* Te4Sb3AsSe2 (Cm): r²SCAN+D3(BJ) mean distance from the Sb site to its first shell of neighbours 2.970 Å